Simulation summary

crystal & space group & functional & result \\
\hline
AlSiZr$_{2}$ & Amm2 & r²SCAN & Zr 4d contribution to N(E$_{F}$) in states per eV per Zr atom 0.82; Al 3p contribution to N(E$_{F}$) in states per eV per Al atom 0.12; Si 3p contribution to N(E$_{F}$) in states per eV per Si atom 0.065 \\
Li$_{3}$O$_{4}$Pu & I4/mmm & r2SCAN+U & minimum plutonium–oxygen bond distance d$_{min}$ 1.96 Å; minimum lithium–oxygen bond distance d$_{min}$ 2.07 Å \\